According to r²SCAN, ordered Zr<sub>3</sub>Mo<sub>1.5</sub>W<sub>0.5</sub> (Amm2, no. 38) has a mean Mo–neighbor distance (8 nearest neighbors) of 2.885 Å.